Computed values

We ran r2SCAN on La₇Sc₈ThO₂₄ in Pm, #6 and found that its unit-cell volume (40 atoms) is 533.6 Å³. When Rb₄K₄Ag₄As₃P in Cm, #8 is calculated with PBEsol, the conventional cell volume (32 atoms) is 962.1 Å³. When Rb₂CuHgBr₆ in P2₁/c, #14 is calculated with r2SCAN+rVV10, the unit cell volume is 625.0 Å³, the number of atoms in the cell is 20 and the volume per atom is 31.25 Å³. When chalcopyrite copper indium diselenide in I-42d, #122 is calculated with PBEsol, the cell volume V (Z = 4) is 385.1 Å³. When InAlPSb in Pm is calculated with PBEsol, the unit cell volume is 215.3 Å³ and the number of formula units Z is 2. We ran LDA on ordered In₀.₅Al₀.₅P in P-4m2, #115 and found that its unit cell volume is 178.6 Å³ and its number of atoms in the cell is 8. We ran r2SCAN+U on CuAs2O4 in P42/mbc and found that its cell volume is 415.2 Å³ and its number of formula units Z is 4. We ran PBE on anatase-type zirconium dioxide and found that its unit cell volume is 175.1 Å³ and its number of atoms in the cell is 12. We ran PBEsol+D3 on ordered chalcopyrite zinc tin phosphide and found that its conventional cell volume (Z = 4) is 353.5 Å³ and its volume per atom is 22.09 Å³. When Se₂Te in C2, #5 is calculated with PET-MAD-S 1.6+D3(BJ) (machine-learned potential) (remark: doubtful: it relaxed to a cell whose proportions differ from the given one's by over 8%), the cell volume V (Z = 2) is 172.6 Å³ and the volume per atom is 28.77 Å³. When ZnMn₄N₃ in P6₃/mmc, #194 is calculated with r2SCAN, the volume of the unit cell (Z = 2) is 169.6 Å³. We ran r2SCAN on h-ScN in P63/mmc and found that its unit-cell volume (4 atoms) is 53.57 Å³. When 1T-Nb2CS2 in P-3m1 is calculated with r2SCAN+rVV10, the cell volume V is 80.45 Å³ and the number of atoms in the cell is 5. When HgMn₃SeTe₃ in P3m1, #156 is calculated with PBEsol (remark: not the ground state), the unit-cell volume is 237.9 Å³ and the number of atoms in the cell is 8. We ran PET-OMat-S (machine-learned potential) on Zr₂Ti₃RuN₆ in C2/m, #12 and found that its conventional cell volume (Z = 2) is 253.9 Å³ and its volume per atom is 10.58 Å³. We ran PET-MAD-S 1.6 (machine-learned potential) on germanium carbide in P4₂/mnm, #136 and found that its unit cell volume (8 atoms) is 100.3 Å³. We ran PBE+D3(BJ) on HfMoSe₄ in P2/m, #10 and found that its cell volume V (6 atoms) is 127.2 Å³. When CsCuC₂ in P4/mmm, #123 is calculated with PBEsol, the unit cell volume is 110.2 Å³ and the number of formula units Z is 1. We ran vdW-DF-cx on ZrRuAg₂ in P4/mmm, #123 and found that its unit-cell volume (Z = 1) is 66.81 Å³. When MoMn₂P₁₂ in C2/c, #15 is calculated with r2SCAN, the cell volume is 868.8 Å³, the number of formula units Z is 4 and the volume per atom is 14.48 Å³. When YZrPSe in R3m, #160 is calculated with SCAN+rVV10, the volume of the conventional unit cell (hexagonal axes, Z = 3) is 255.5 Å³ and the volume per atom is 21.29 Å³. We ran PBE on Cr₃Se₄ in C2/m, #12 and found that its unit-cell volume (Z = 2) is 284.4 Å³. When Mn₃NiP₂ in Pmc2₁, #26 is calculated with r2SCAN, the unit cell volume is 151.9 Å³ and the number of formula units Z is 2. We ran PBEsol on Hf₄InC₂Bi in P-6m2, #187 and found that its cell volume V (Z = 1) is 139.4 Å³. We ran r2SCAN on Mn₂Fe in C2/c, #15 and found that its cell volume V (12 atoms) is 155.3 Å³. We ran r2SCAN+U+rVV10 on Rb2NaMnBr6 in Fm-3m and found that its conventional cell volume (40 atoms) is 1235 Å³ and its volume per atom is 30.88 Å³. We ran r2SCAN+U+rVV10 on Rb₇Mn₂I₁₁ in Cc, #9 and found that its unit-cell volume is 7440 Å³ and its number of formula units Z is 8. When zinc cyanamide in I-42d, #122 is calculated with HSE06, the unit cell volume (Z = 8) is 429.8 Å³ and the volume per atom is 13.43 Å³. We ran PET-OMat-S (machine-learned potential) on Hf₂TaNbGe₂ in Immm, #71 and found that its conventional cell volume is 221.3 Å³, its number of atoms in the cell is 12 and its volume per atom is 18.44 Å³. We ran PBE on LaY2S3 in Immm and found that its volume of the conventional unit cell (Z = 2) is 270.4 Å³. When Na₂LiOCl in P4/mmm, #123 is calculated with MS0, the volume of the unit cell (Z = 1) is 76.24 Å³ and the volume per atom is 15.25 Å³. When Sr₄PBiSe in I4mm, #107 is calculated with HSE06, the volume of the unit cell (14 atoms) is 523.4 Å³.